Calculated properties

Task: estimate the HSE06 result for TlSnI3 (space group Cmcm).
Answer: theoretical direct gap Eg^dir 2.21 eV